Simulation summary

C₂₂H₃₄O₄ (#2) by r2SCAN+rVV10 shifted to the HSE06 gap → direct-transition absorption onset at α = 1 × 10⁴ cm⁻¹ 6.04 eV, theoretical energy difference ΔE (absorption onset minus band gap) 0.09 eV, direct-transition absorption onset at α = 10 × 10⁴ cm⁻¹ 6.58 eV, α_dir(589 nm) 0.00 per μm, ideal solar cell efficiency η (thickness L = 0.5 μm, direct absorption) 0.0 %
Ac₂Fe₂Si₂C (#12) by r2SCAN → principal EFG component Vzz at the Ac site 10.6 ×10²¹ V/m², asymmetry parameter of the electric field gradient at Ac 0.42, principal EFG component Vzz at the Fe site -3.05 ×10²¹ V/m², asymmetry parameter of the electric field gradient at Fe 0.49, principal EFG component Vzz at the Si site 3.09 ×10²¹ V/m², asymmetry parameter of the electric field gradient at Si 0.91
CsRh₃S₅ (#12) by r2SCAN → Rh–S nearest-neighbor distance 2.32 Å, Cs–S nearest-neighbor distance 3.35 Å
Ba₂Sr₆IrPt (#225) by r2SCAN → average Bader volume per Ba atom 52.0 Å^3, average Bader volume per Sr atom 31.1 Å^3, average Bader volume per Ir atom 61.5 Å^3, average Bader volume per Pt atom 57.6 Å^3
MnRu₂As (110) surface (#225), slab thickness = 8.4 Å by PBEsol → surface formation energy 1.61 J/m2
β-germanium(IV) nitride by r2SCAN (on a learned potential's structures, which DFT didn't relax again where its forces were small, with any size correction from that potential's own relaxations) → copper interstitial migration energy along the most favorable pathway 0.26 eV
OsOCl₃ (#136) by r2SCAN+rVV10 → mean atomic volume 20.6 Å³ per atom
InAlSe₃ (#36) by r2SCAN (remark: signs depend on the cell's orientation) → nonlinear optical coefficient d33 12.2 pm/V, nonlinear optical coefficient d32 11.3 pm/V, nonlinear optical coefficient d31 6.20 pm/V
KAcZn2H8 (P-3) by r2SCAN shifted to the HSE06 gap → refractive index in the long-wavelength limit 1.89, electronic contribution to the dielectric constant 3.56, 589 nm refractive index 1.95, Δn(λ → ∞) 0.048, double refraction for 589 nm light 0.066, constringence 18
InAu₂AsS₄ (#1) by HISS → theoretical smallest direct gap 2.308 eV
Y₂GeCl₂ (#166), isolated sheet, N = 2 layers by SevenNet-0+D3(BJ) (machine-learned potential) → cleavage energy 0.29 J/m2
Co₂Ni (#12) by r2SCAN with spin–orbit coupling → magnetic polarization J (spin only) 1.61 T